DFT results

ZnB2O4 [No. 7]; r²SCAN+rVV10; volume of the unit cell 116.3 Å³; number of atoms in the cell 14; volume per atom 8.310 Å³
CaMnCl6 (calcium manganese chloride) [No. 5]; rVV10; volume of the unit cell 409.8 Å³; number of atoms in the cell 16
B2 RuAl [No. 221]; DFT (PBEsol); volume of the unit cell 26.40 Å³; number of atoms in the cell 2
SnIrO4 (tin iridium oxide) [No. 109]; DFT (PBEsol); volume of the unit cell 274.7 Å³; number of formula units Z 4
Li2MnRhP2 (lithium manganese rhodium phosphide) [No. 129]; r2SCAN meta-GGA; volume of the unit cell (12 atoms) 184.7 Å³
KYCdAs2 (potassium yttrium cadmium arsenide) [No. 36]; PET-MAD-S 1.6 (machine-learned potential); volume of the unit cell 537.0 Å³; number of formula units Z 4
Ti4Ta2NbMoC8 [Pm]; r2SCAN meta-GGA; volume of the unit cell (Z = 1) 169.5 Å³; volume per atom 10.59 Å³
half-Heusler NiScSb [No. 216]; r2SCAN meta-GGA; volume of the unit cell 224.4 Å³; number of atoms in the cell 12
AgNO3 [No. 167]; DFT (PBEsol); volume of the unit cell (hexagonal axes) 381.2 Å³; number of atoms in the cell 30
Ga3Cu6Zr17Sc2Si25S4 [No. 38]; DFT-LDA; volume of the unit cell (Z = 2) 1805 Å³
TiMoSi2 [Cm]; r2SCAN meta-GGA; volume of the unit cell (Z = 40) 2275 Å³
In2AlN3 [P-3m1]; revPBE+D3(BJ); volume of the unit cell 66.98 Å³; number of formula units Z 1
intermetallic Mo2IrAg2Pt3 [No. 25]; PET-OMat-S (machine-learned potential); volume of the unit cell (8 atoms) 125.7 Å³
intermetallic MgPt5Al2 [No. 139]; DFT (PBEsol); volume of the unit cell (Z = 2) 234.5 Å³
Am3Mn2Sb3O14 [No. 166]; r²SCAN+U; volume of the unit cell (hexagonal axes) 852.7 Å³; number of formula units Z 3
anatase-type SnO2 [No. 141]; rev-vdW-DF2; volume of the unit cell (Z = 4) 173.2 Å³
RbSc2F7 (rubidium scandium fluoride) [No. 139]; r²SCAN+rVV10; volume of the unit cell (Z = 2) 262.8 Å³
1T-PtTe2; DFT-LDA; volume of the unit cell 71.60 Å³; number of atoms in the cell 3
Pb27CrSn8Te36 (lead chromium tin telluride) [No. 38]; r²SCAN+rVV10; volume of the unit cell (Z = 2) 4820 Å³
Cd2AgCu3Si2Te8 [No. 5]; HSE06 hybrid DFT; volume of the unit cell (Z = 2) 930.3 Å³
Th3Co2Si3 (thorium cobalt silicide) [No. 63]; r2SCAN meta-GGA; volume of the unit cell (Z = 4) 652.5 Å³
intermetallic Sc3Cu2Zn [No. 123]; r2SCAN meta-GGA; volume of the unit cell (6 atoms) 104.7 Å³
Ag2BaGeS2Te2 [No. 5]; r2SCAN meta-GGA; volume of the unit cell (Z = 2) 455.3 Å³
BiSbS3 [No. 31]; PET-OMAD-S+D3(BJ) (machine-learned potential); volume of the unit cell (Z = 4) 447.0 Å³